According to r²SCAN, Sr2Pt2Ge (C2/c) has an average interband ε₂ between 800 and 2500 nm of 22.